Within r²SCAN, Rh2HfGa in P4/mmm is found to have a bare plasma frequency ωpl of 4.40 eV, an RMS Fermi velocity of 5.69 ×10⁵ m/s, a ρ·λ of 14.8 ×10⁻¹⁶ Ω m², a min. plasma freq. of 2.87 eV, a largest principal value of ωp of 6.45 eV and a resistivity × MFP along the best axis of 7.34 ×10⁻¹⁶ Ω m².